Computed values

VRbP₂S₇ (C2) by HSE -> electronic dielectric constant 4.81, refractive index (RI) 2.19, double refraction 0.439, normal-incidence reflectance below the band gap 0.140, optical polarizability 35.0 Å³ per formula unit
BaXe₅F₂₂As₂ (Fmmm) by HSE -> electronic dielectric constant 2.22, refractive index (RI) 1.49, double refraction 0.128, normal-incidence reflectance below the band gap 0.039, optical polarizability 38.1 Å³ per formula unit
MnCrP₂O₈ (P2₁/m) by HSE -> electronic dielectric constant 3.53, refractive index (RI) 1.88, double refraction 0.147, normal-incidence reflectance below the band gap 0.093, optical polarizability 14.4 Å³ per formula unit